rhombohedral caesium germanium bromide / hybrid DFT (HSE06) / calculated band gap 1.53 eV
HfZrO4 (space group P21/m) / hybrid DFT (HSE06) / calculated smallest direct gap 4.68 eV
gamma-potassium nitrate, +3% [1-100] uniaxial strain / DFT (PBE) / total (electronic + ionic) dielectric constant 5.2; vs experiment: unstrained KNO3 (niter, Pnma): static permittivity 5
Bi2 K1 Rb4 (space group R-3m) / hybrid DFT (HSE06) / calculated band gap 0.11 eV
C1 N1 Na1 O1 (space group R3m) / LAK / electron band mass 0.60 m₀
In1 Sr2 (space group P63/mmc) / r2SCAN, for the best-conducting or the mean polarisation (remark: above a zero of ε1 at 1.10 eV that is too damped to count) / first plasmon energy Ep (best-conducting or mean polarisation) 2.92 eV
Li2 Ru1 Si1 (space group R-3m) / DFT (r2SCAN) / net magnetic moment μ 0.00 μ_B/atom
Cr1 H4 Li2 (space group Imma) / DFT (r2SCAN) / mass per unit volume 1.88 g/cm3 / atomisation energy per atom 2.54 eV per atom / DOS at the Fermi level 0.14 per eV per atom
KAuTe2 (space group P4/mbm) / hybrid DFT (HSE06) / calculated band gap 1.21 eV
Mn4 Sb5 Sr1 (space group P-6m2) / DFT (r2SCAN) / volume per atom 24.4 A^3/atom
SmAsO4 (space group I41/a) / PBEsol, quasi-harmonic to first order / PBEsol mean coefficient of linear thermal expansion (CLTE) between 300 and 1000 K 8.2 10⁻⁶/K / orientationally averaged linear TEC α at T = 300 K (GGA-PBEsol) 7.0 10⁻⁶/K / average Grüneisen parameter at 300 K (PBEsol) 1.22
Mo1 Nb1 (space group Cmme) / DFT (PBEsol) / lowest optical phonon frequency at Γ (imaginary shown as negative) 107.8 cm⁻¹ / λ 0.338 / electronic mean free path at T = 300 K 11.90 nm
C1 Hf1 Zr2 (space group P63/mmc), lattice parameters set to Zr2RuC values / DFT (PBEsol) / calculated band gap 0.00 eV
Lu1 O4 U1 (space group R-3m) / hybrid DFT (HSE06) / calculated smallest direct gap 2.83 eV
Li2HgCl2 (space group I4/mmm) / hybrid DFT (HSE06) / calculated smallest direct gap 3.40 eV
ScGaAl2N4 (space group P-42m), +3.6% biaxial strain in the (001) plane / PW91 / lowest optical phonon frequency at Γ (imaginary shown as negative) 199.0 cm⁻¹